Calculated properties

N 1s core electrons in Nb5N6 [P63/mcm, #193] (reference: TiN, in space group 225) was studied in r2SCAN, where its core-level binding energy referenced to the Fermi level equals 397.20 eV, its core-level shift (CLS) equals 0.03 eV, its ΔBE (initial-state contribution) equals 0.13 eV and its screening contribution to the core-level shift equals -0.09 eV.
The La 3d5/2 core level of La2MgNi2 [P4/mbm] was studied in HSE06, where its core-level binding energy referenced to the Fermi level equals 826.73 eV.
The Ti 2p core level of Ti2Sn3 [Cmce] (reference: titanium, in space group 194) was studied in r2SCAN, where its core-level binding energy referenced to the Fermi level equals 453.82 eV, its core-level shift (CLS) equals 0.02 eV, its ΔBE (initial-state contribution) equals 0.07 eV and its screening contribution to the core-level shift equals -0.06 eV.
Within r2SCAN, Fe 2p core electrons in iron tetraboride (FeB4) [Pnnm, #58] (reference: LaFePO, in space group 129) is found to have a core-level binding energy referenced to the Fermi level of 708.04 eV, a core-level shift (CLS) of 1.24 eV, a ΔBE (initial-state contribution) of 1.21 eV and a screening contribution to the core-level shift of 0.03 eV.
Within r2SCAN, the Bi 4f core level of Bi8Se9 [R-3m] (reference: bismuth, in space group 166) is found to have a core-level binding energy referenced to the Fermi level of 157.95 eV, a core-level shift (CLS) of 0.95 eV, a ΔBE (initial-state contribution) of 0.80 eV and a screening contribution to the core-level shift of 0.15 eV.